First-principles data

- NiPd2Zn (space group Fm-3m): HSE E_f -0.4 eV/atom
- K2SrUTe4 (space group P2/m, No. 10): r²SCAN+rVV10 electron effective mass along the b axis 1.6 m_0, electron m* at 6° relative to the a axis 4.0 m_0, electron effective mass at 6° from the normal to the ab plane 19 m_0